Simulation summary

Q: What does r²SCAN+U+rVV10 give for MoNbF8 [No. 65] (temperature: 300)?
A: The share of the heat-carrying phonons' scattering that is by four-phonon collisions at 300 K by the Boltzmann equation in r2SCAN+U is 18.4 % and the free path beyond which half of the heat is carried at 300 K by the Boltzmann equation in r2SCAN+U is 8.6 nm.